OFR2 predicts that trigonal Ta2WSiC4 (P3m1) has a cell volume V (Z = 1) of 102.8 Å³. GGA-PBEsol gives Al3InNP2As (Pm) a cell volume (Z = 1) of 151.8 Å³. r²SCANh gives orthorhombic Tm2S3 (Pnma) a unit cell volume (20 atoms) of 410.8 Å³. r²SCAN gives orthorhombic ZnPt2Ru3O12 (Cmmm) a unit cell volume of 383.8 Å³, a number of atoms in the cell of 36 and a volume per atom of 10.66 Å³.